DFT results

| crystal | space group | case | theory | result |
|---|---|---|---|---|
| CTe2 | #60 | +1.2% equibiaxial strain in (001) | HSE06+D3 | calculated min. direct gap 1.696 eV |
| La3CoGa3Ge2 | #189 | - | DFT-r2SCAN | Ge 4p contribution to N(EF) in states per eV per Ge atom 0.12 |